{"formula": "ordered In0.4Ga0.2Al0.4Sb", "sg": "R3m", "xc": "PET-OMat-S (machine-learned potential)", "cell volume (hexagonal axes, 30 atoms) [Å³]": 979.5}
{"formula": "HfTa2Nb5", "sg": "R3m", "xc": "r²SCAN", "cell volume (hexagonal axes) [Å³]": 443.3, "number of formula units Z": 3}
{"formula": "CaLa2Zn6", "sg": "P6/mmm", "xc": "SG4", "volume of the conventional unit cell [Å³]": 192.7, "number of formula units Z": 1}
{"formula": "TmZn", "sg": "Pm-3m", "xc": "rVV10", "unit cell volume [Å³]": 43.96, "number of formula units Z": 1, "volume per atom [Å³]": 21.98}
{"formula": "KYRuH6", "sg": "F-43m", "xc": "revTPSS", "unit cell volume (Z = 4) [Å³]": 380.4}
{"formula": "PdPtNi2", "sg": "R-3m", "xc": "PBE", "unit-cell volume (hexagonal axes) [Å³]": 161.5, "number of formula units Z": 3}
{"formula": "Ca2(O2)Cl2", "sg": "C2/m", "xc": "optB86b-vdW", "unit-cell volume (12 atoms) [Å³]": 232.1, "volume per atom [Å³]": 19.34}
{"formula": "Ba2LaRuO6", "sg": "R-3", "xc": "r²SCAN", "volume of the conventional unit cell (hexagonal axes) [Å³]": 470.4, "number of atoms in the cell": 30}
{"formula": "TaNCl", "sg": "Pmmn", "xc": "r²SCAN", "cell volume [Å³]": 110.3, "number of formula units Z": 2, "volume per atom [Å³]": 18.38}
{"formula": "CoRu2Ag", "sg": "P4/mmm", "xc": "PBEsol", "conventional cell volume (4 atoms) [Å³]": 53.29, "volume per atom [Å³]": 13.32}
{"formula": "ordered Zr0.5Ti0.5GeO4", "sg": "Immm", "xc": "rigid-ion Morse (force field)", "unit cell volume (24 atoms) [Å³]": 252.8, "volume per atom [Å³]": 10.53}
{"formula": "Ba4N2ClI", "sg": "C2/m", "xc": "HSE06", "volume of the unit cell [Å³]": 473.9, "number of formula units Z": 2, "volume per atom [Å³]": 29.62}
{"formula": "α-Ti", "sg": "P63/mmc", "xc": "PBEsol", "unit cell volume [Å³]": 33.34, "number of atoms in the cell": 2, "volume per atom [Å³]": 16.67}
{"formula": "Y3NpPu2N6", "sg": "C2/m", "xc": "r²SCAN", "volume of the unit cell [Å³]": 358.6, "number of formula units Z": 2}
{"formula": "Pd8Te", "sg": "I4/mmm", "xc": "PBEsol", "unit cell volume [Å³]": 273.1, "number of atoms in the cell": 18}
{"formula": "Pd2Ga", "sg": "Pnma", "xc": "OFR2", "unit-cell volume [Å³]": 172.6, "number of atoms in the cell": 12, "volume per atom [Å³]": 14.38}
{"formula": "ordered Cd0.5Hg0.5S", "sg": "I-42d", "xc": "r²SCAN-L", "unit cell volume [Å³]": 418.8, "number of atoms in the cell": 16}
{"formula": "CsTiOSe", "sg": "Pmm2", "xc": "LDA", "conventional cell volume [Å³]": 99.21, "number of formula units Z": 1}
{"formula": "Fe4CoGa", "sg": "P4/mmm", "xc": "PET-OMat-S (machine-learned potential)", "volume of the unit cell [Å³]": 70.85, "number of atoms in the cell": 6}
{"formula": "Mg2ZnP2", "sg": "P3m1", "xc": "r²SCAN", "unit-cell volume (5 atoms) [Å³]": 91.45}
{"formula": "CsCrCl2F", "sg": "Cc", "xc": "r²SCAN+U+rVV10", "cell volume [Å³]": 968.0, "number of atoms in the cell": 40}
{"formula": "K4SeSO6", "sg": "P3m1", "xc": "PBEsol", "unit cell volume (12 atoms) [Å³]": 220.3, "volume per atom [Å³]": 18.35}
{"formula": "LaLuAl2O6", "sg": "I-42m", "xc": "PBE", "volume of the unit cell (20 atoms) [Å³]": 211.9, "volume per atom [Å³]": 10.59}
{"formula": "BiSbSeTe2", "sg": "P1", "xc": "PBE+D3(BJ)", "remark": "doubtful: it relaxed to a cell whose proportions differ from the given one's by over 8%", "conventional cell volume [Å³]": 308.9, "number of atoms in the cell": 10}